| compound | space group | case | method | remark | result |
|---|---|---|---|---|---|
| Ti4Mn3Fe | P4/mmm | +2% biaxial strain in the (100) plane | r2SCAN-L | - | density of electronic states g(E) within roughly 0.2 eV on either side of the Fermi level 1.028 states/eV per atom |
| HfS3 | Cmcm | Br on S's site, site 4c at 0 0.72 0.25, in the growth that favours it most | r2SCAN+rVV10 with HSE06 band edges | - | defect formation energy E^f for a mid-gap Fermi level 1.41 eV |
| ordered Ta$_2$Al$_{0.5}$Ga$_{0.5}$ | I422 | - | DFT-PBEsol | - | resistivity ρ at 300 K 46.2 uOhm cm |
| Li$_3$Mn$_3$RhS$_8$ | R$\bar{3}$m | - | DFT-r2SCAN | - | electric field gradient V$_{zz}$ at Li 0.06 ×10²¹ V/m²; electric field gradient asymmetry η at the lithium nucleus 0.15; Li NQCC (absolute value) 0.057 MHz; highest ν$_{NQR}$(Li) 0.029 MHz; electric field gradient V$_{zz}$ at Mn 1.57 ×10²¹ V/m²; electric field gradient asymmetry η at the manganese nucleus 0.67 |
| Y$_5$AgSe$_4$ | C2/m | - | DFT-r2SCAN | - | second-order elastic constant C$_{46}$ -18.7 GPa |
| Zr$_9$Re$_4$P | P6$_3$/mmc | - | DFT-r2SCAN | - | V/N 19.9 A^3/atom |
| NiCoSe$_4$ | Pnma | - | r2SCAN+DMFT at 600 K with a fixed double counting, paramagnetic | - | gap in the paramagnetic DMFT spectral function 0.0 eV; DFT+DMFT mass enhancement factor 1.30; linear specific-heat coefficient γ (DMFT, per f.u.) 5.4 mJ/(mol K²); largest instantaneous local magnetic moment along one axis from DMFT 1.30 Bohr magnetons; max. long-lived local moment m$_z$ (DMFT, PM phase) 0.17 Bohr magnetons |
| In$_2$Al$_2$P$_3$As | P$\bar{4}$m2 | +1.5% [110] uniaxial strain | DFT-HSE06 | - | average strain perpendicular to the loading direction -0.501 % |
| TaSnSSe$_3$ | P3m1 | - | r2SCAN+rVV10 | - | lowest q = 0 optical phonon frequency ν$_{opt}$ (minus sign if imaginary) -35.65 cm-1 |
| CuTi2(PO4)3 | R-3c | - | DFT-r2SCAN | - | electron effective mass m* 5.40 m₀ |
| amorphous As22Ga18S60 | - | - | r2SCAN+rVV10 | a learned potential made the glass; its conductivities tend to be high | Cahill minimum lattice thermal conductivity at room temperature 0.41 W m-1 K-1; Cahill–Pohl κ$_{min}$ in the high-temperature limit 0.42 W m-1 K-1; longitudinal acoustic velocity 3.06 km s⁻¹; shear wave speed 1.71 km s⁻¹ |
| MgLa$_2$Co$_2$ | Cmmm | magnetic moments reversed on every other (001) plane | DFT-r2SCAN | - | net magnetization 0.00 μB/atom |
| HfAuCuZn | F$\bar{4}$3m | - | WC | - | V/N 15.9 A^3/atom |
| YFePd6 | P4/mmm | - | DFT-r2SCAN | - | unscreened intraband plasma energy 3.88 eV; minimum principal-axis bare plasma energy ħω_p,min 3.67 eV; energy of the lowest plasmon mode 8.64 eV; solar absorptance α$_s$ (opaque) 41 %; T$_{vis}$ of a 10 nm film 21 %; energy width ΔE of the hyperbolic window 0.00 eV |
| SiS0.222Se1.778 | Ibam | random alloy | DFT-HSE06 | - | calculated band-gap energy (incl. SOC) 2.73 eV; calculated direct band gap 2.97 eV; calculated bandgap bowing coefficient b 0.43 eV |
| LiYbPb | P$\bar{6}$m2 | - | DFT-r2SCAN | - | Yb 5d PDOS per atom integrated over occupied states 1.7; band center ε_5d − E$_F$ of occupied Yb states -2.77 eV; Yb 4f PDOS per atom integrated over occupied states 13.6; band center ε_4f − E$_F$ of occupied Yb states -0.45 eV; Pb 6s PDOS per atom integrated over occupied states 1.4; band center ε_6s − E$_F$ of occupied Pb states -8.51 eV |